Computed values

## Bi2VO4 in C2/c
r²SCAN+U+rVV10 results
volume per atom: 16.6 Å3/atom